## AlSe [R-3m]
HSE06+D3(BJ) results
unit cell volume (hexagonal axes, Z = 6): 286.5 Å³

## Al12Sr8O21Te2 [P1]
r²SCAN results
unit-cell volume (Z = 1): 807.1 Å³